First-principles data

When a $\mathrm{V_{Se}}$ center in CdYCsSe$_3$ (Cmcm) (8f site at (0, 0.38, 0.54)) is calculated with r2SCAN+rVV10 with HSE06 band edges (remark: further charges may be stable), the zero-phonon line for electron capture in charge state +1 is 1.99 eV, the relaxation energy for electron capture in charge state +1 is 0.68 eV, the avg. phonon energy (e⁻ capture at q = +1) is 17 meV, the S (Huang–Rhys, lower bound) for e⁻ capture at q = +1 is 40.9, the classical nonradiative multiphonon (NMP) barrier for electron capture in charge state +1 is 0.64 eV and the photoluminescence peak energy for radiative recombination of a conduction-band electron with the defect in charge state +1 is 1.31 eV.
When full-Heusler FeCo$_2$Si is calculated with OFR2, the calculated band-gap energy is 0.00 eV.